Computed values

Pd1 Pt1 Ta2 [Cmmm] by r2SCAN → unscreened intraband plasma energy 6.30 eV, lowest of the three principal unscreened plasma energies 6.17 eV, lowest plasmon frequency 14.23 eV, plasmonic quality factor −ε1/ε2 at 633 nm 0.35, solar energy absorption of an opaque layer 36 %, daylight transmittance of a 10 nm film 20 %
Cu₂ZnGeS₄ (copper zinc germanium sulfide) [Ama2] by PBEsol+D3 (remark: doubtful: it includes the strain energy of another functional's geometry) → energy relative to the ordered I-4 structure 9.734 meV/atom
Al1 Hf1 In1 Sc1 [P4mm] by r2SCAN → ⟨q_Bader⟩(Sc) 1.21 e, ⟨q_Bader⟩(Hf) 0.69 e, ⟨q_Bader⟩(In) -0.92 e, ⟨q_Bader⟩(Al) -0.98 e
FeCo4 [I4/m] by r2SCAN → G 109 GPa, Young modulus 278 GPa